DFT results

According to PBEsol, harmonic, BaPbTeO6 (P312) has a PBEsol highest phonon frequency ω_max of 649 1/cm, a PBEsol minimum phonon frequency ω_min (negative if imaginary, otherwise set to 0) of 0 1/cm, a softest optical mode frequency at q = 0 in GGA-PBEsol (negative if unstable) of 88 1/cm, a harmonic lattice specific heat at 298 K computed with the PBEsol functional of 177.3 J/(mol K), an average Te vibrational frequency (PBEsol) of 234 1/cm and a one-dimensional root mean square displacement of tellurium atoms at 298 K (PBEsol) of 0.088 angstrom.
At the PBEsol, harmonic level, GaF3 (R-3c) shows a PBEsol highest phonon frequency ω_max of 642 1/cm, a PBEsol minimum phonon frequency ω_min (negative if imaginary, otherwise set to 0) of 0 1/cm, a softest optical mode frequency at q = 0 in GGA-PBEsol (negative if unstable) of 132 1/cm and a harmonic lattice specific heat at 298 K computed with the PBEsol functional of 82.0 J/(mol K). Experimentally, it has a heat capacity of 89.01 J/(mol K) (298 K).
At the PBEsol, harmonic level, CsCl-type TiZn shows a PBEsol highest phonon frequency ω_max of 314 1/cm, a PBEsol minimum phonon frequency ω_min (negative if imaginary, otherwise set to 0) of 0 1/cm, a softest optical mode frequency at q = 0 in GGA-PBEsol (negative if unstable) of 234 1/cm, a harmonic lattice specific heat at 298 K computed with the PBEsol functional of 46.2 J/(mol K), an average Zn vibrational frequency (PBEsol) of 152 1/cm and a one-dimensional root mean square displacement of zinc atoms at 298 K (PBEsol) of 0.100 angstrom.
At the PBEsol, harmonic level, MgRu2Sb (Fm-3m) shows a PBEsol highest phonon frequency ω_max of 319 1/cm, a PBEsol minimum phonon frequency ω_min (negative if imaginary, otherwise set to 0) of 0 1/cm, a softest optical mode frequency at q = 0 in GGA-PBEsol (negative if unstable) of 166 1/cm, a harmonic lattice specific heat at 298 K computed with the PBEsol functional of 92.0 J/(mol K), an average Sb vibrational frequency (PBEsol) of 163 1/cm and a one-dimensional root mean square displacement of antimony atoms at 298 K (PBEsol) of 0.058 angstrom.